Calculations on a substitutional Mn impurity at the Sn site in trigonal AlSnSbO$_6$ in P$\bar{3}$1c, no. 163 with r2SCAN with HSE06 band edges (remark: further charges may be stable) yield a number of unpaired electrons in the +1 charge state of 2, a number of unpaired electrons in the 0 charge state of 3, a number of unpaired electrons in the -1 charge state of 4 and a number of unpaired electrons in the -2 charge state of 5. Calculations on a substitutional Fe impurity at the Dy site in rhombohedral RbDyS$_2$ in R$\bar{3}$m, no. 166 with r2SCAN+rVV10 with HSE06 band edges yield a number of unpaired electrons outside 4f shells in charge state +2 of 3, a number of unpaired electrons outside 4f shells in charge state +1 of 4, a number of unpaired electrons outside 4f shells in charge state 0 of 5 and a number of unpaired electrons outside 4f shells in charge state -1 of 4. Calculations on Rb2MnF5 in P4/mmm with r2SCAN + SOC yield a Mn orbital moment for magnetization along the c axis of -0.026 μ_B. With HSE06, we obtain for trigonal Ge$_2$NiF$_6$ in P$\bar{3}$, no. 147 a maximum atom-resolved spin moment of 1.806 μ_B. Calculations on monoclinic GeH$_4$ in C2/c, no. 15 with GW (G0W0@HSE06) yield a computed bandgap of 3.51 eV. With vdW-DF2, we obtain for La4Au3Zn in Pmm2 an electronic DOS in a window of about ±0.2 eV centered on the Fermi energy of 1.030 states/eV per atom. With r2SCAN+rVV10, we obtain for monoclinic PtSe$_2$O$_5$ in C2/c, no. 15 a pressure derivative of the band gap of -85.3 meV/GPa, a computed hydrostatic deformation potential of the gap (dE_g/dlnV) of 2.32 eV, a computed V(∂E$_g$^dir/∂V) of 2.32 eV and a bulk modulus (K) of 27.2 GPa. With r²SCAN, we obtain for rhombohedral NaHg$_2$IO$_6$ in R$\bar{3}$, no. 148 a hull distance of 0.0 meV/atom, a cohesive energy (E$_{coh}$) of 2.68 eV per atom, a density ρ of 8.23 g/cm^3 and a formation energy with SOC of -0.639 eV per atom.